{"compound": "Ti6PdC4", "space_group": "Cmcm", "method": "DFT-r2SCAN", "volume of the unit cell [Å³]": 527.1, "number of atoms in the cell": 44, "volume per atom [Å³]": 11.98}
{"compound": "Sn6SiO8", "space_group": "F-43m", "method": "r2SCAN+rVV10", "conventional cell volume [Å³]": 1087, "number of formula units Z": 4}
{"compound": "TaVO5", "space_group": "Cmcm", "method": "DFT-r2SCAN", "cell volume (Z = 4) [Å³]": 444.1}
{"compound": "ordered Mg0.2Zn0.8Se0.8Te0.2", "space_group": "C2", "method": "DFT-PBEsol", "remark": "doubtful: it relaxed to a cell whose proportions differ from the given one's by over 8%", "unit cell volume (20 atoms) [Å³]": 482.9}
{"compound": "LiCaBO3", "space_group": "P63/m", "method": "DFT-r2SCAN", "volume of the conventional unit cell (Z = 2) [Å³]": 136.4}
{"compound": "Sc2SbN", "space_group": "P4/nmm", "method": "DFT-r2SCAN", "unit cell volume (8 atoms) [Å³]": 149.7}
{"compound": "Ti5Te4", "space_group": "I4/m", "method": "MACE-MPA-0 (machine-learned potential)", "cell volume (18 atoms) [Å³]": 437.2, "volume per atom [Å³]": 24.29}
{"compound": "Au2B", "space_group": "Pnnm", "method": "SCAN+rVV10", "unit-cell volume (6 atoms) [Å³]": 89.87}
{"compound": "Y3Ni2Cu", "space_group": "P4/mmm", "method": "PET-OMat-S (machine-learned potential)", "unit cell volume [Å³]": 118.8, "number of atoms in the cell": 6}
{"compound": "NiPdPt", "space_group": "P63mc", "method": "DFT-PBE", "unit cell volume [Å³]": 85.50, "number of formula units Z": 2, "volume per atom [Å³]": 14.25}
{"compound": "Mo3CrN4", "space_group": "P-3m1", "method": "DFT-r2SCAN", "conventional cell volume (8 atoms) [Å³]": 75.95}
{"compound": "VZn2Al", "space_group": "P4/mmm", "method": "DFT-PBE", "unit cell volume [Å³]": 56.51, "number of formula units Z": 1}
{"compound": "SrTe", "space_group": "P63/mmc", "method": "SevenNet-l3i5 (machine-learned potential)", "cell volume V [Å³]": 155.2, "number of formula units Z": 2}
{"compound": "RhCo3", "space_group": "P-6m2", "method": "DFT-PBE", "cell volume V [Å³]": 47.67, "number of atoms in the cell": 4}
{"compound": "Cs2HgGaI3", "space_group": "Immm", "method": "r2SCAN+rVV10", "volume of the conventional unit cell (Z = 2) [Å³]": 613.3}
{"compound": "RhTiS3", "space_group": "P21/m", "method": "r2SCAN+rVV10", "unit-cell volume (Z = 2) [Å³]": 172.7}